Computed values

Crystal & Space group & Theory & Result \\
\hline
KCuF6 & R-3 & r2SCAN & cell volume (hexagonal axes, Z = 3) 321.6 Å³ \\
Rb2HfCl4Br2 & I4/mmm & r2SCAN0 & cell volume V 552.8 Å³; number of formula units Z 2 \\
Nb5Rh & P2/m & PBEsol & volume of the unit cell 100.5 Å³; number of atoms in the cell 6; volume per atom 16.76 Å³ \\
SrLaS2F & P4/nmm & r2SCAN & unit cell volume 243.0 Å³; number of atoms in the cell 10 \\
LaYO3 & P2/m & LDA & volume of the unit cell 142.9 Å³; number of formula units Z 2 \\
KBiTi2O6 & P4/mmm & PET-OMat-S (machine-learned potential) & volume of the unit cell (10 atoms) 121.5 Å³ \\
Cs2ZnGe3Te8 & P2_12_12_1 & PBE0 & volume of the conventional unit cell 2206 Å³; number of formula units Z 4 \\
Mo2Ga2C & P6_3/mmc & PBEsol & unit-cell volume (10 atoms) 142.3 Å³; volume per atom 14.23 Å³ \\